Calculated properties

As1 Ba1 Ir1 (P2₁3, cubic) was studied in r2SCAN, where its unit-cell volume (Z = 4) equals 300.4 Å³.

Within r2SCAN+rVV10, C1 Mg2 N4 Ti1 (I4̄m2, tetragonal) is found to have a unit cell volume (Z = 2) of 204.2 Å³.